DFT results

crystal  symmetry  method  result
ClO2  P-1  r²SCAN+D4  unit cell volume 305.3 Å³; number of atoms in the cell 18; volume per atom 16.96 Å³
WPCl  P-6m2  PBE+D3(BJ)  unit cell volume 101.6 Å³; number of formula units Z 2
Hf2CaBaO6  P4/mmm  DFT (r2SCAN)  unit cell volume 139.4 Å³; number of atoms in the cell 10
NiAs-type CrTe  -  r²SCAN+rVV10  unit cell volume (4 atoms) 93.49 Å³; volume per atom 23.37 Å³